Simulation summary

According to r2SCAN, NaTlSiF6 (P312) has a distance to the next valence band of 1.15 eV.

According to r²SCAN+rVV10, Sn3Sb4 (P-43m) has a distance to the next valence band of 0.00 eV.

According to r²SCAN+rVV10, Ca4SbBr5 (C2/m) has a distance to the next valence band of 0.83 eV.

At the r2SCAN level, KBC3F5 (P21/c) shows a distance to the next valence band of 0.00 eV.

According to r²SCAN+rVV10, C16H16ClNO3S (P21) has a distance to the next valence band of 0.00 eV.

At the r²SCAN+rVV10 level, K2CeCl8 (C2/m) shows a distance to the next valence band of 0.10 eV.

At the r2SCAN level, MgZn2BeO4 (I-42m) shows a distance to the next valence band of 0.00 eV.

According to r²SCAN+rVV10, TlPaS3 (R-3) has a distance to the next valence band of 0.68 eV.